Simulation summary

With r2SCAN, we obtain for the (001) facet of TiHoGe in P4/nmm (7.6-Å-thick slab) (remark: doubtful: the cell isn't fully relaxed) a surface energy per unit area of 0.81 J/m2.

Calculations on the (112) facet of Ho3PON4 in I4/mcm (terminated by a half layer of P2O2, with N beneath) with r2SCAN yield a surface energy per unit area of 1.68 J/m2.

Calculations on the (100) facet of Ta3LaO9 in Pnma (Ta2O3-terminated, with O beneath) with r2SCAN yield a surface energy per unit area of 1.36 J/m2.

Calculations on the (150) surface of SrCaMgP2 in Cmc21 with r2SCAN yield a surface energy per unit area of 0.80 J/m2.

With r2SCAN, we obtain for the (0001) surface of Co4Ga3Sn in R-3m a surface energy per unit area of 1.24 J/m2.

Calculations on the (10-10) facet of Be7Os5Sm6 in P6_3/mcm with r2SCAN yield a surface energy per unit area of 1.09 J/m2.

With r2SCAN, we obtain for the (101) facet of CuHo5S4 in C2/m a surface energy per unit area of 0.82 J/m2.

With PBEsol+SOC, we obtain for the (100) facet of H2V2O5 in C2/m (6.0-Å-thick slab) (remark: doubtful: it includes the strain energy of another functional's geometry) a surface energy per unit area of 0.50 J/m2.